[r2SCAN with HSE06 band edges] double perovskite Sr₂AlNbO₆, F replacing O, under the most favorable growth conditions for the defect (remark: further charges may be stable): ΔHf (EF = E_VBM + Eg/2) = -0.42 eV
[r²SCAN] CuAg₂Au (I4/mmm, tetragonal): calculated Eg = 0.00 eV
[HSE] C₄H₁₁GaN₂S₂ (P2₁/c, monoclinic): calculated minimum direct band gap = 5.01 eV, calculated Eg^SOC = 4.88 eV
[r2SCAN with spin–orbit coupling] LuHCl (R3̄m, rhombohedral), electrons (remark: The undoped crystal's own electrons and holes change the coefficient by 10 μV/K or more up to 10²¹ per cm³ at 300 K, up to 10²¹ at 600 K and up to 10²¹ at 900 K, and the second set's often at heavier doping and lower temperature too. Those values hang on the overlap, and on giving electrons and holes the same relaxation time. r2SCAN can close a real gap. HSE06 gives these bands no gap): thermoelectric power at 300 K and a carrier density of 1e+18 cm⁻³ = -23 uV/K, thermoelectric power at 300 K and a carrier density of 1e+19 cm⁻³ = -23 uV/K, thermoelectric power at 300 K and a carrier density of 1e+20 cm⁻³ = -24 uV/K, thermoelectric power at 300 K and a carrier density of 1e+21 cm⁻³ = -21 uV/K
[r²SCAN] Ba(SeH)F (Amm2, orthorhombic): V/N = 21.5 Å^3/atom
[r²SCAN] Al₀.₅₆Mg₀.₂₄Si₀.₂O₁.₄₈ glass (remark: a learned potential made the glass): static dielectric constant ε0 = 7.82
[HSE] Na₄Fe₂O₅ (P2₁/c, monoclinic): calculated minimum direct band gap = 3.97 eV
[r2SCAN+rVV10] C₁₂H₂₈Cs₂MgN₁₂O₂₂ (P1̄, triclinic): electron effective mass along c = 1.5 m_0, electron mass 13° off the a-axis = 6.9 m_0